Simulation summary

At the PET-OMat-S (machine-learned potential) level, UCoP2 (P4/nmm) shows a volume of the conventional unit cell of 125.5 Å³, a number of atoms in the cell of 8 and a volume per atom of 15.69 Å³.
According to OFR2, Ta₈Pd (No. 139) has a volume of the conventional unit cell of 313.2 Å³ and a number of atoms in the cell of 18.
At the r²SCAN+rVV10 level, In₂SnSe (No. 122) shows a volume of the conventional unit cell of 521.0 Å³ and a number of atoms in the cell of 16.
According to PBE+U, GdPd2C2 (Fddd) has a volume of the conventional unit cell of 583.2 Å³ and a number of formula units Z of 8.
At the r²SCAN+U level, Ag2CoF7 (P-1) shows a volume of the conventional unit cell of 177.6 Å³, a number of atoms in the cell of 10 and a volume per atom of 17.76 Å³.
At the r²SCAN+rVV10 level, InSi₂AsSe₆ (No. 163) shows a volume of the conventional unit cell of 488.8 Å³, a number of atoms in the cell of 20 and a volume per atom of 24.44 Å³.
At the hybrid DFT (HSE06) level, CsYCdSe₃ (No. 63) shows a volume of the conventional unit cell of 777.8 Å³ and a number of atoms in the cell of 24.
According to vdW-DF-cx, ZnGaAlO₄ (No. 74) has a volume of the conventional unit cell of 284.4 Å³ and a number of formula units Z of 4.
At the DFT (r2SCAN) level, Ga₃AlB₃N₇ (No. 160) shows a volume of the conventional unit cell (hexagonal axes) of 374.7 Å³ and a number of formula units Z of 3.
At the DFT (r2SCAN) level, RbKF₂ (No. 166) shows a volume of the conventional unit cell (hexagonal axes) of 246.3 Å³ and a number of formula units Z of 3.
At the DFT (r2SCAN) level, Cs4RuO4 (C2/m) shows a volume of the conventional unit cell (18 atoms) of 443.7 Å³.
At the DFT (r2SCAN) level, Rb₃Te₂Se (No. 143) shows a volume of the conventional unit cell of 544.5 Å³ and a number of atoms in the cell of 12.
At the SevenNet-l3i5 (machine-learned potential) level, WV3O8 (Cmmm) shows a volume of the conventional unit cell of 264.5 Å³ and a number of atoms in the cell of 24.
According to PET-OMat-S+D3(BJ) (machine-learned potential), Li₃BN₂ (No. 141) has a volume of the conventional unit cell (Z = 8) of 425.6 Å³ and a volume per atom of 8.866 Å³.
According to DFT (r2SCAN), C11b NbSi2 (I4/mmm) has a volume of the conventional unit cell of 87.91 Å³ and a number of atoms in the cell of 6.
According to DFT (r2SCAN), Gd3Pd7P4 (C2/m) has a volume of the conventional unit cell (Z = 2) of 472.1 Å³.
At the DFT (LDA) level, PbZn₂PSb (No. 99) shows a volume of the conventional unit cell (5 atoms) of 117.3 Å³.
According to DFT-PBEsol, VFeAu (P4/nmm) has a volume of the conventional unit cell of 81.42 Å³ and a number of atoms in the cell of 6.
According to DFT (r2SCAN), ThCo₂Ga₃ (No. 191) has a volume of the conventional unit cell of 287.6 Å³ and a number of atoms in the cell of 18.
According to DFT (r2SCAN), Ca₄ZnCu₅Ga₂ (No. 38) has a volume of the conventional unit cell of 430.5 Å³ and a number of atoms in the cell of 24.
According to DFT (r2SCAN), AuAl (No. 62) has a volume of the conventional unit cell of 138.1 Å³ and a number of atoms in the cell of 8.
At the DFT (r2SCAN) level, Ti₄TcMn (No. 59) shows a volume of the conventional unit cell of 190.3 Å³ and a number of formula units Z of 2.
According to MACE-MPA-0 (machine-learned potential), YAlSe₃ (No. 161) has a volume of the conventional unit cell (hexagonal axes) of 744.8 Å³, a number of atoms in the cell of 30 and a volume per atom of 24.83 Å³.
At the PBE0 level, Re₃B (No. 63) shows a volume of the conventional unit cell (Z = 4) of 195.0 Å³ and a volume per atom of 12.19 Å³.
According to DFT (r2SCAN), Al₅N₄ (No. 119) has a volume of the conventional unit cell (Z = 8) of 816.5 Å³.
According to B3LYP, Bi₂Hg₃S₂Cl₈ (No. 12) has a volume of the conventional unit cell of 897.0 Å³, a number of atoms in the cell of 30 and a volume per atom of 29.90 Å³.
At the r²SCAN+rVV10 level, Ag8Hg8NiSb7Se16 (P1) shows a volume of the conventional unit cell of 997.2 Å³ and a number of atoms in the cell of 40.
At the DFT (r2SCAN) level, Cu₂CdGeSe₃Te (No. 8) shows a volume of the conventional unit cell of 391.3 Å³ and a number of formula units Z of 2.
According to DFT (r2SCAN), Ca₄Sb₂S (No. 139) has a volume of the conventional unit cell (14 atoms) of 433.1 Å³.
According to PET-OMat-S (machine-learned potential), NbAgSi₂ (No. 129) has a volume of the conventional unit cell of 127.4 Å³ and a number of atoms in the cell of 8.
At the r²SCAN+rVV10 level, Ag2HgGeTe2Se2 (Fmm2) shows a volume of the conventional unit cell of 923.2 Å³ and a number of formula units Z of 4.
According to WC, Sc₂YAlO₆ (No. 148) has a volume of the conventional unit cell (hexagonal axes) of 351.5 Å³ and a number of formula units Z of 3.